Calculations on InAlGa2As2P2 (space group Pm) with MACE-MPA-0 (machine-learned potential) yield a volume of the conventional unit cell (8 atoms) of 188.7 Å³.
With r2SCAN+rVV10, we obtain for Cs3Sc4Se8 (space group R-3m) a cell volume (hexagonal axes) of 1340 Å³ and a number of formula units Z of 3.